Simulation summary

HSE06 predicts that Li3ZnCO7P (P2_1) has a calculated Eg^dir of 6.98 eV and a calculated Eg^SOC of 6.55 eV.

r2SCAN+rVV10 predicts that non-crystalline Li11O55.6B33.4 (remark: a learned potential made the glass) has a longitudinal sound velocity of 5.81 km/s and a transverse speed of sound of 3.24 km/s.

HSE06 predicts that Cu3K3P2 (R-3m) (pressurized to 1 GPa) has a calculated minimum direct band gap of 2.079 eV.

r2SCAN gives LaSc2Au4Zn (R-3m) an absorption cross section per unit volume of a small sphere in water from 400 to 700 nm of 26 μm²/μm³ and an absorption cross section per unit volume of a small sphere in water from 700 to 1350 nm of 4.5 μm²/μm³.

r2SCAN+rVV10 predicts that VNaCs2S4 (P2_1/m) has a modulus of the vanadium nuclear quadrupole coupling e²Qq/h of 0.903 MHz and a maximum vanadium nuclear quadrupole resonance (NQR) frequency of 0.184 MHz.

r2SCAN predicts that PaPb2K3O6 (P-3m1) has an electron DOS mass mde of 4.4 m_0, an effective density of states for electrons at T = 300 K of 2.3e+20 cm^-3, a splitting between the lowest and second-lowest conduction bands of 0.41 eV, a hole mass of 1.9 m_0, a valence-band density-of-states effective mass of 6.5 m_0 and a NV (300 K) of 4.1e+20 cm^-3.

r2SCAN+rVV10 with HSE06 band edges gives V_S in bismuth disulfide (C2/m) (atomic position 4i: 0.42, 0, 0.47) a zero-phonon line for hole capture in charge state -2 of 1.02 eV, a Franck–Condon shift for hole capture at charge -2 of 0.51 eV, an average vibrational quantum for hole capture by a center of charge -2 of 13 meV, a lower bound on the Huang–Rhys factor S for hole capture in charge state -2 of 38.5, a classical hole capture barrier from the configuration coordinate diagram (initial charge -2) of 0.13 eV and a vertical emission energy for radiative hole capture by the -2 state of 0.51 eV.

r2SCAN gives Ba2PdAu4Ga3 (P-4m2) a plasma frequency ωp of 4.40 eV, a r.m.s. Fermi speed of 6.22 ×10⁵ m/s, a product of electrical resistivity ρ and carrier mean free path λ of 16.3 ×10⁻¹⁶ Ω m², a minimum plasma frequency of 3.31 eV, a Drude plasma energy (maximum over directions) of 4.85 eV and a ρλ product along the best axis of 13.3 ×10⁻¹⁶ Ω m².